According to r2SCAN, Ca10(PO4)6Se in P-3, No. 147 has a unit cell volume (Z = 1) of 533.4 Å³. At the PBEsol level, VRuNi2 in P4/mmm, No. 123 shows a unit cell volume (4 atoms) of 46.40 Å³ and a volume per atom of 11.60 Å³.